Calculations on the yttrium cobalt telluride Y₁₂Co₅Te in Immm, #71 with r2SCAN meta-GGA yield a magnetic moment per atom of 0.11 Bohr magnetons per atom. Calculations on the manganese ruthenium arsenide MnRu₂As in P4/mmm, #123 (UUD spin structure) with rVV10 yield a magnetic moment per atom of 0.27 Bohr magnetons per atom. Calculations on Zr2TaFe6 in P-3m1 with r2SCAN meta-GGA yield a magnetic moment per atom of 1.25 Bohr magnetons per atom. Calculations on perovskite ScPrO₃ with r2SCAN meta-GGA (remark: 4f moments left out) yield a magnetic moment per atom of 0.00 Bohr magnetons per atom.